YNi2(110) (Fd-3m) on Sr3BiN(110) (Pm-3m) was studied in r2SCAN+rVV10, where its shortest distance across equals 2.26 Å and its interface dipole equals 2.73 eV. Within r2SCAN+rVV10, TaNi2(001) (I4/mmm) on PbSe(100) (Fm-3m) is found to have a shortest distance across of 2.37 Å.